## ruthenium aluminide (110)/Ti3AlN (100) interface, lattice match 2
r2SCAN+rVV10 results
work of separation: 4.08 J/m²
shortest distance across: 2.49 Å
contact potential: 0.679 eV